First-principles data

Within r²SCAN, NiPtGa (P63/mmc) is found to have a nearest-neighbour Ni–Ga distance of 2.37 Å and a nearest-neighbour Pt–Pt distance of 2.71 Å.
Within r2SCAN+rVV10, orthorhombic rubidium manganese zirconium selenide Rb2MnZrSe4 (Fddd) is found to have a net spin moment of 0.00 μ_B/atom.
orthorhombic Ru-Al compound RuAl2 (Fddd) (-1% biaxial strain in the (001) plane) was studied in PET-OMAD-S (machine-learned potential), where its strain energy equals 2.977 meV/atom and its average in-plane normal stress (+ tensile, − compressive) equals -3.537 GPa.
Within r2SCAN+rVV10, monoclinic chromium zirconium telluride Cr2ZrTe4 (C2/m) is found to have a magnetisation μ0M of 0.49 T and a P(EF) of 67 %.
orthorhombic Ir-Au-Zn compound IrAuZn2 (Cmmm) was studied in r²SCAN, where its bulk modulus K equals 184 GPa.
Within r2SCAN shifted to the HSE06 gap, tetragonal thallium magnesium fluoride Tl3Mg2F7 (I4/mmm) is found to have a n(E ⊥ c) at 589 nm of 1.87 and an index of refraction for c-polarized light (589 nm) of 1.85.
Within BEEF-vdW, Heusler TaRu2Al (Fm-3m) (remark: without LO-TO splitting) is found to have a highest-frequency Γ mode without LO–TO splitting of 296 cm⁻¹.
Within r²SCAN, orthorhombic cobalt indium boride Co3In2B2 (Cmmm) is found to have a lowest optical-branch frequency at the BZ center (negative for an imaginary mode) of 47.79 cm⁻¹.
Within LDA, cubic Mg-Y-Cu compound MgYCu4 (F-43m) is found to have a density of electronic states g(E) within roughly 0.2 eV on either side of the Fermi level of 0.453 states/eV per atom.
Within r²SCAN, monoclinic yttrium silver sulfide YAgS2 (P2/m) is found to have an elastic tensor component C11 of 95.7 GPa, an elastic tensor component C12 of 50.1 GPa, an elastic tensor component C13 of 33.4 GPa, an elastic tensor component C22 of 121 GPa, an elastic tensor component C23 of 38.8 GPa and an elastic tensor component C33 of 98.0 GPa.
orthorhombic CuFeO(PO4) (Pnma) (gap: own, wavelength: 589, thickness: 30) was studied in r2SCAN+U with independent particles and r2SCAN+U's gap, at long wavelengths, where its independent-particle refractive index in the long-wavelength limit equals 2.13 and its static birefringence Δn (IPA) equals 0.074.
orthorhombic Ti2CoRuPt2Al2 (C222) was studied in HISS, where its density of electronic states g(E) within roughly 0.4 eV on either side of the Fermi level equals 0.177 states/eV per atom, its spin polarization ratio near the Fermi energy equals 22.18 % and its largest local spin magnetic moment μ_spin equals 1.875 Bohr magnetons.
rhombohedral Cu3TaTe3Se (R3m) was studied in r2SCAN+rVV10, where its me* equals 1.00 m_0.
orthorhombic cesium cadmium gold telluride CsCdAuTe2 (Cmme) was studied in r2SCAN+rVV10, where its average atomic basin volume of cesium from Bader analysis equals 40.2 Å3, its average atomic basin volume of cadmium from Bader analysis equals 22.4 Å3, its average atomic basin volume of gold from Bader analysis equals 31.2 Å3 and its average atomic basin volume of tellurium from Bader analysis equals 42.4 Å3.
orthorhombic Au2SnGeTe4 (Fmm2) was studied in HSE06, where its calculated band gap Eg equals 0.00 eV.
Y2Ti4Ga3C3 (C2/c) was studied in r²SCAN, where its Vzz at the Y nucleus equals 4.86 ×10²¹ V/m² and its quadrupole asymmetry parameter for yttrium equals 0.24.